Computed values

CuZn2F8 [C2/m]
functional: r²SCAN
elastic constant C11: 141 GPa
elastic constant C12: 38.5 GPa
elastic constant C13: 55.8 GPa
elastic constant C22: 202 GPa
elastic constant C23: 54.3 GPa
elastic constant C33: 98.9 GPa

orthorhombic FeW₂B₂ [No. 71]
functional: r²SCAN
Fe spin moment magnitude (with SOC): 1.62 Bohr magnetons

monoclinic AlPtScSi [No. 12]
functional: r²SCAN
DOS at E_F with SOC: 0.27 per eV per atom
E_coh with spin-orbit coupling: 5.34 eV/atom

hexagonal Na₃VO₄ (sodium orthovanadate) [No. 186]
functional: r²SCAN
density: 2.56 g/cc
formation energy ΔE_cp relative to the most competing phases: 14 meV atom⁻¹
measured: Na3VO4 (cubic): density = 2.722 g/cm³

cubic GaSi₆₄(100) surface [No. 215], Si (out of 8 Si) termination above 8 Si, 8 Si, 8 Si, 8 Si, 8 Si and 8 Si
functional: r²SCAN
electron work function: 4.82 eV

monoclinic Sc₄SeS₅ [No. 12], p-type carriers
functional: HSE06 with spin–orbit coupling
maximum power factor divided by relaxation time at room temperature: 8.9 ×10¹⁰ W/(m K² s)
maximum power factor divided by relaxation time at 600 K: 22 ×10¹⁰ W/(m K² s)
maximum power factor divided by relaxation time at 900 K: 35 ×10¹⁰ W/(m K² s)

dolomite-type MgSnB₂O₆, H interstitial, Δμ at the growth limit of lowest defect ΔH_f
functional: r2SCAN with HSE06 band edges
defect formation energy of the +1 charge state for E_F at the valence band edge: -1.85 eV
defect formation energy of the 0 charge state for E_F at the valence band edge: 3.03 eV
defect formation energy of the -1 charge state for E_F at the valence band edge: 7.08 eV

Rb2MnS3 [Cmce]
functional: r2SCAN+rVV10
energy separation between the spin-up and spin-down valence band maxima: 0.49 eV
CBM offset between the two spin channels: 1.08 eV

trigonal AlSiSe₃ [No. 162], N incorporated on the Se sublattice, Δμ at the growth limit of lowest defect ΔH_f
functional: r2SCAN+rVV10 with HSE06 band edges
defect formation energy of the +1 charge state for E_F at the valence band edge: 2.52 eV
defect formation energy of the 0 charge state for E_F at the valence band edge: 3.08 eV
defect formation energy of the -1 charge state for E_F at the valence band edge: 3.87 eV

monoclinic PaCe₂Cs₂Se₆ [No. 12]
functional: r2SCAN+rVV10
volume magnetization μ_0M: 0.028 T

tetragonal Au₂MgO₄ [No. 88]
functional: r2SCAN with spin–orbit coupling
intrinsic Seebeck coefficient at 900 K with DOS scattering: 785 uV/K

CaF2 [Pnma], Li on Ca's site
functional: r2SCAN with HSE06 band edges
zero-phonon line for electron capture in charge state 0: 8.79 eV
d_FC (electron capture, initial charge state 0): 3.07 eV
avg. phonon energy (e⁻ capture at q = 0): 52 meV
lower bound on the HR factor for electron capture at charge 0: 59.5
classical electron capture barrier for charge state 0: 2.67 eV
luminescence band maximum for radiative capture of an electron by the defect with charge 0: 5.72 eV

orthorhombic PtCa₂P [No. 38]
functional: r²SCAN
electronic density of states near the Fermi level (within about 0.2 eV): 0.578 states/eV per atom
Fermi velocity averaged over the Fermi surface: 2.965 10⁵ m/s
directionally averaged bare plasma frequency: 2.791 eV
ρ_0λ averaged over transport directions: 23.84 10⁻¹⁶ Ω m²

monoclinic NiCu₂O₄(021) surface [No. 15], half a layer of O termination above half a layer of Cu, half a layer of O and O, from the bulk band edges
functional: r2SCAN+U
E_vac − E_VBM: 6.91 eV

tetragonal ZnPt₃Ca₂Ge₄ [No. 115]
functional: r²SCAN
unscreened plasma frequency: 5.12 eV
Fermi velocity v_F (rms): 6.80 ×10⁵ m/s
ρλ: 13.5 ×10⁻¹⁶ Ω m²
smallest principal plasma frequency: 3.95 eV
ω_p,max: 5.61 eV
product of bulk resistivity and mean free path (ρ_0λ) along the optimal axis: 11.4 ×10⁻¹⁶ Ω m²

μ-Co₇Nb₆, at p = 5 GPa
functional: GGA-PBEsol
electronic density of states near the Fermi level (within about 0.4 eV): 1.242 states/eV per atom
spin polarization near the Fermi level: -1.62 %
highest spin moment of any atom: 0.473 Bohr magnetons

tetragonal Au₄Mn [No. 87]
functional: r²SCAN
Mn RMS displacement per axis at 298 K: 0.096 Å
Au RMS displacement per axis at 298 K: 0.094 Å

tetragonal TaZrN [No. 129]
functional: r²SCAN
cell volume per atom: 14.5 A^3/atom

orthorhombic divanadium carbide
functional: r²SCAN
elastic constant C11: 436 GPa
elastic constant C12: 196 GPa
elastic constant C13: 132 GPa
elastic constant C22: 392 GPa
elastic constant C23: 210 GPa
elastic constant C33: 435 GPa

orthorhombic Rh₂ScSi [No. 63]
functional: r²SCAN
worst-axis resistivity scaling figure of merit ρ_0 × λ: 16.7 ×10⁻¹⁶ Ω m²

Ca2GeSiN4 [I-4]
functional: HSE
computed direct band gap: 5.01 eV
computed fundamental gap including spin–orbit effects: 5.01 eV

trigonal Ni₂CoFeMn₂ [No. 156]
functional: SOGGA
E_f: 0.13 eV/atom

hexagonal tungsten disilicide(10-10) surface [No. 180], half a layer of Si termination above W, from the bulk band edges
functional: r²SCAN
surface electron affinity χ: 4.11 eV

orthorhombic Al₂Ca₃N₄ [No. 52]
functional: r²SCAN
Ca RMS displacement per axis at 298 K: 0.088 Å
Al RMS displacement per axis at 298 K: 0.067 Å
N RMS displacement per axis at 298 K: 0.082 Å

amorphous 52.5TiO₂–25Ta₂O₅–13.7SiO₂–8.8BaO (mol%)
functional: r2SCAN+rVV10
remark: a learned potential made the glass
average BEC of Ba: 2.96 e
average BEC of O: -2.42 e
average BEC of Si: 3.93 e
average BEC of Ta: 6.29 e
average BEC of Ti: 4.91 e

NaMnIn2Cl5 [Cmc21]
functional: r2SCAN+U+rVV10
ΔE to next VB (same spin): 0.00 eV

orthorhombic PdZnSr₂O₅ [No. 36], missing Zn atom
functional: DD-RSH-CAM
(2−/−) thermodynamic transition level above the valence band edge: 2.81 eV
(2−/−) thermodynamic transition level below the conduction band edge: 0.13 eV

C36 Laves phase Ni₂Mg
functional: r²SCAN
bulk modulus B_0: 137 GPa

orthorhombic IrZr₃C [No. 63]
functional: r²SCAN
unscreened Drude plasma energy: 2.99 eV
lowest principal unscreened plasma frequency: 1.98 eV
energy of the lowest plasmon mode: 17.73 eV
solar absorptance of an opaque sample: 44 %
VLT (10 nm film): 25 %
spectral extent of optical hyperbolicity: 0.00 eV

rhombohedral Al₃GaP₂As₂ [No. 160], neutral F interstitial, pure-element reservoirs, 32-atom supercell
functional: GGA-PBEsol
formation enthalpy: -2.06 eV

monoclinic FeLaMg [No. 12], at p = 2 GPa
functional: BEEF-vdW
electronic density of states near the Fermi level (within about 0.2 eV): 1.060 states/eV per atom

trigonal TaTi₅SiC₃ [No. 156]
functional: PET-OMat-S (machine-learned potential)
E_f: -0.54 eV/atom